First-principles data

bridgmanite (magnesium metasilicate) (Pnma) | SevenNet-0+D3(BJ) (machine-learned potential) | volume of the unit cell 162.5 Å³ | number of atoms in the cell 20